Simulation summary

Within VASP (PBEsol), MoS2, doped with 10^19.4 cm⁻³ Nb, grown at 1100 °C with anion share 0.9 (remark: an upper limit) is found to have a log10(compensating charge concentration [cm^-3]) of 12.
Within VASP (PBEsol with hybrid band edges), WSe₂ with 10^17.1 niobium dopant atoms per cubic centimetre, synthesized at 600 °C with the anion share set to 0.3 (remark: an upper limit) is found to have a log10(compensating charge concentration [cm^-3]) of 12.
4H-SiC, doped with 10^17.8 cm⁻³ Al, grown at 1500 °C with anion share 0.9 and 10^−1 bar of hydrogen, annealed at 1200 °C was studied in HSE06 defect energies in mass action (remark: hydrogen from H2 or its compound with the anion, whichever gives it the lower chemical potential; an upper limit), where its log10(compensating charge concentration [cm^-3]) equals 12.
CuAlO₂ doped to 10^20.1 cm⁻³ with magnesium, grown at 650 °C in 10^−2 bar of hydrogen with anion and copper shares of 1 and 0.5 respectively, and subsequently annealed at 500 °C was studied in our DFT code (r2SCAN) (remark: hydrogen from H2 or its compound with the anion, whichever gives it the lower chemical potential; an upper limit), where its log10(compensating charge concentration [cm^-3]) equals 12.
MoTe₂ with 10^18.5 antimony dopant atoms per cubic centimetre, synthesized at 650 °C with the anion share set to 0 was studied in VASP (PBEsol with hybrid band edges) (remark: an upper limit), where its log10(compensating charge concentration [cm^-3]) equals 12.
CuScO2, doped with 10^16.6 cm⁻³ Mg, grown at 1100 °C with anion share 0.6 and copper share 1 was studied in HSE06 defect energies in mass-action equilibrium, where its log10(compensating charge concentration [cm^-3]) equals 16.95, its log10 of the solubility limit in cm⁻³ equals 20.19 and its chemical potential excess over saturation equals -1.13 eV.